DFT results

Task: estimate the r2SCAN result for orthorhombic ZrMnP [Pnma].
Answer: energy above hull 0.0 meV/atom, cohesive energy 5.20 eV/atom, states at Fermi level 0.27 per eV per atom, unenhanced Sommerfeld coefficient 1.89 mJ/(mol K²) and density 6.62 g/cm³

Task: estimate the r2SCAN+U result for orthorhombic CaFeO3 [Pnma].
Answer: energy above hull 0.0 meV/atom, states at Fermi level 0.12 per eV per atom, unenhanced Sommerfeld coefficient 1.40 mJ/(mol K²) and density 4.46 g/cm³

Task: estimate the r2SCAN result for orthorhombic MgPtAu [Cmcm].
Answer: energy above hull 76 meV/atom, cohesive energy 4.18 eV/atom, states at Fermi level 0.30 per eV per atom, unenhanced Sommerfeld coefficient 2.16 mJ/(mol K²), density 14.01 g/cm³ and formation energy with spin-orbit coupling -0.563 eV/atom

Task: estimate the PBEsol+DMFT result for cubic HfZrRh4 [F-43m].
Answer: electronic heat capacity coefficient γ 17.562 mJ/(mol K²)